Simulation summary

According to PBEsol, orthorhombic TiTe₂ (titanium ditelluride) (#43) has a volume of the conventional unit cell (72 atoms) of 1973 Å³ and a volume per atom of 27.40 Å³. At the PW91 level, TaInO2 (P-6m2) shows a cell volume of 57.56 Å³, a number of formula units Z of 1 and a volume per atom of 14.39 Å³. According to r²SCAN+rVV10, Li2ReBr6 (P-31m) (remark: not the ground state) has a volume of the unit cell (9 atoms) of 230.4 Å³. According to r²SCAN+D3(BJ)-ATM, monoclinic TlGaCl₂F₄ (#12) has a conventional cell volume of 258.7 Å³, a number of atoms in the cell of 16 and a volume per atom of 16.17 Å³.